Calculated properties

Sr3IrZn (space group Pmmn) / r2SCAN / E_above_hull 74 meV atom⁻¹ / atomization energy per atom 3.01 eV atom⁻¹ / DOS at the Fermi level 0.57 per eV per atom / bare Sommerfeld coefficient 6.75 mJ/(mol K²) / crystal density 5.41 g/cm3 / formation energy per atom including spin-orbit coupling -0.195 eV atom⁻¹
TmNiC2 (space group Amm2) / r2SCAN / E_above_hull 0.0 meV atom⁻¹ / DOS at the Fermi level 0.23 per eV per atom / bare Sommerfeld coefficient 2.20 mJ/(mol K²) / crystal density 9.03 g/cm3
YZrTe3 (space group P21/m) / r2SCAN+rVV10 / E_above_hull 95 meV atom⁻¹ / atomization energy per atom 4.85 eV atom⁻¹ / DOS at the Fermi level 0.13 per eV per atom / bare Sommerfeld coefficient 1.50 mJ/(mol K²) / crystal density 6.31 g/cm3 / formation energy per atom including spin-orbit coupling -1.279 eV atom⁻¹
La2Ir3CuSb4 (space group P-4m2) / r2SCAN / E_above_hull 39 meV atom⁻¹ / atomization energy per atom 5.07 eV atom⁻¹ / DOS at the Fermi level 0.42 per eV per atom / bare Sommerfeld coefficient 10.0 mJ/(mol K²) / crystal density 10.62 g/cm3 / formation energy per atom including spin-orbit coupling -0.721 eV atom⁻¹
LaMoN3 (space group R3c) / r2SCAN / CV,m at 50 K 19.0 J/(mol K) / CV,m at 100 K 44.5 J/(mol K) / CV,m at 200 K 77.5 J/(mol K) / CV,m at 298 K 95.5 J/(mol K) / CV,m at 600 K 115.0 J/(mol K) / CV,m at 1000 K 121.0 J/(mol K)
Fe6NiRh (space group Cmmm) / r2SCAN / E_above_hull 26 meV atom⁻¹ / atomization energy per atom 4.85 eV atom⁻¹ / DOS at the Fermi level 0.44 per eV per atom / bare Sommerfeld coefficient 8.32 mJ/(mol K²) / crystal density 8.49 g/cm3
TaTi3 (space group I4/mmm), on the lattice of TaAl3 / PBEsol+DMFT / electronic heat capacity coefficient 16.820 mJ/(mol K²)
LaRh2Si2 (space group I4/mmm), (100) surface, 8.2 Å film / PBEsol+DMFT / electronic heat capacity coefficient 5.370 mJ/(mol K²)